at 0 K, r2SCAN run on wurtzite AlN finished: largest clamped electro-optic coefficient = 2.39 pm/V, maximum clamped electro-optic figure of merit n³r/ε (ε along the field) = 2.37 pm/V, highest clamped EO figure of merit n³r = 21.5 pm/V